| crystal | symmetry | case | method | remark | result |
|---|---|---|---|---|---|
| In7As2Sb5 | R3m | -1.5% uniaxial strain along [11-20] | PET-MAD-S 1.6 (machine-learned potential) | without LO-TO splitting | top optical phonon 212 cm⁻¹ |
| tin telluride (Sn₂Te₅) | C2/m, No. 12 | - | GW (G0W0@HSE06) | - | calculated band gap 0.46 eV |
| sodium gold oxide (NaAu₃O₄) | P2₁/c, No. 14 | - | Meep, on r2SCAN with the gap of HSE06 | - | wire-grid extinction ratio at 248 nm 26.0 dB; wire-grid transmittance at 248 nm 48 % |
| rubidium cerium magnesium telluride (RbCeMgTe₃) | Cmcm, No. 63 | - | r2SCAN+rVV10 | - | mean Bader charge (Rb) 0.81 e; mean Bader charge (Ce) 1.71 e; mean Bader charge (Mg) 1.59 e; mean Bader charge (Te) -1.37 e |